InC3O6H3 (R3m) / HSE06+BSE / binding energy of the lowest direct exciton: 1.173 eV / energy of the lowest bright exciton: 4.356 eV / refractive index at 589 nm with excitons: 1.896
RbMgTlF4 (I4mm) / HSE06+BSE / binding energy of the lowest direct exciton: 0.934 eV / energy of the lowest bright exciton: 4.417 eV / refractive index at 589 nm with excitons: 1.834
Hf2TeOH2Br2 (Pm) / G0W0+BSE / binding energy of the lowest direct exciton: 0.347 eV / energy of the lowest bright exciton: 2.115 eV
Mo3WO12 (Cm) / HSE06+BSE / binding energy of the lowest direct exciton: 0.465 eV
Ca2MgN6C6O6 (R-3) / HSE06+BSE / binding energy of the lowest direct exciton: 1.522 eV / energy of the lowest bright exciton: 4.434 eV / refractive index at 589 nm with excitons: 1.969
Mg2SiO4 (P-3m1), +1% biaxial strain in the (0001) plane / HSE06+BSE / binding energy of the lowest direct exciton: 0.737 eV / refractive index at 589 nm with excitons: 1.718 [lab value: unstrained Mg2SiO4 (olivine): refractive index = 1.651 (at 589 nm, mean index)]
CsIF6 (R-3), +2% biaxial strain in the (10-10) plane, other dimensions held / G0W0+BSE / binding energy of the lowest direct exciton: 2.385 eV / energy of the lowest bright exciton: 5.095 eV / refractive index at 589 nm with excitons: 1.569
C6H6In2F2O4 (P-1), at 1 GPa / HSE06+BSE / binding energy of the lowest direct exciton: 1.131 eV / energy of the lowest bright exciton: 3.247 eV / refractive index at 589 nm with excitons: 1.954
potassium fluoroselenite (P21/m), under uniaxial strain of +0.8% in the [100] direction / G0W0+BSE / binding energy of the lowest direct exciton: 2.625 eV / energy of the lowest bright exciton: 4.532 eV / refractive index at 589 nm with excitons: 1.581
CsIF2 (P63/mmc) / HSE06+BSE / binding energy of the lowest direct exciton: 2.868 eV
scheelite-type calcium molybdenum oxide (I41/a), under uniaxial strain of +2% in the [001] direction / HSE06+BSE / binding energy of the lowest direct exciton: 1.412 eV / energy of the lowest bright exciton: 3.835 eV / refractive index at 589 nm with excitons: 2.097 [lab value: unstrained CaMoO4 (I41/a): refractive index = 1.97]
zinc hexafluorostannate (R-3) / G0W0+BSE / binding energy of the lowest direct exciton: 1.480 eV / refractive index at 589 nm with excitons: 1.458
In3GaV4O16 (C2) / HSE06+BSE / binding energy of the lowest direct exciton: 0.413 eV / energy of the lowest bright exciton: 2.710 eV / refractive index at 589 nm with excitons: 2.650
NaSrHfNbO6 (F-43m) / HSE06+BSE / binding energy of the lowest direct exciton: 0.682 eV / refractive index at 589 nm with excitons: 2.200
Li2YO6I (R-3), at 8 GPa / HSE06+BSE / binding energy of the lowest direct exciton: 1.625 eV / energy of the lowest bright exciton: 4.520 eV / refractive index at 589 nm with excitons: 1.971
SrCd2F6 (P-31m) / G0W0+BSE / binding energy of the lowest direct exciton: 1.631 eV / energy of the lowest bright exciton: 6.461 eV / refractive index at 589 nm with excitons: 1.515
beta-beryllium monoxide, under uniaxial strain of -1% in the [110] direction / HSE06+BSE / binding energy of the lowest direct exciton: 0.727 eV / energy of the lowest bright exciton: 8.577 eV / refractive index at 589 nm with excitons: 1.753 [lab value: unstrained BeO (phase not stated): refractive index = 1.73 (at 589 nm, mean index); unstrained BeO (wurtzite, P63mc): exciton binding energy = 175 meV]
CBrAs (R3m) / HSE06+BSE / binding energy of the lowest direct exciton: 2.676 eV / energy of the lowest bright exciton: 3.302 eV
w-boron nitride (P63mc), under uniaxial strain of -1.2% in the [11-20] direction / HSE06+BSE / binding energy of the lowest direct exciton: 0.518 eV / refractive index at 589 nm with excitons: 2.200 [lab value: unstrained BN (hexagonal, P63/mmc): exciton binding energy = 130 meV; unstrained BN (zincblende, F-43m): refractive index = 2.1 (300 K)]
CsPbTlCl6 (P312), (11-20) biaxial strain, ε = +2% / HSE06+BSE / binding energy of the lowest direct exciton: 1.442 eV
CClN (I4mm) / HSE06+BSE / binding energy of the lowest direct exciton: 3.838 eV / energy of the lowest bright exciton: 4.281 eV / refractive index at 589 nm with excitons: 1.637
lithium aluminium oxide (I-42d), ordered I-4 structure / HSE06+BSE (remark: doubtful: the result may have an error that comes from the set-up or the analysis) / binding energy of the lowest direct exciton: 0.859 eV
Ba2LaNbO6 (I4/m), +0.8% uniaxial strain along [100] / HSE06+BSE (remark: doubtful) / binding energy of the lowest direct exciton: 0.617 eV / energy of the lowest bright exciton: 4.272 eV / refractive index at 589 nm with excitons: 2.233
C4H8N3O4As (P1), constrained to the C4H8N3O4P lattice / HSE06+BSE / binding energy of the lowest direct exciton: 1.643 eV / energy of the lowest bright exciton: 3.193 eV / refractive index at 589 nm with excitons: 1.857
zirconium orthogermanate (P4/nbm), (001) biaxial strain, ε = +2% / G0W0+BSE / binding energy of the lowest direct exciton: 0.589 eV / energy of the lowest bright exciton: 4.623 eV / refractive index at 589 nm with excitons: 2.242
Mg2WO5 (Cmcm) / HSE06+BSE / binding energy of the lowest direct exciton: 1.482 eV / energy of the lowest bright exciton: 3.333 eV / reflectance at 589 nm: 12.74 % / refractive index at 589 nm: 2.110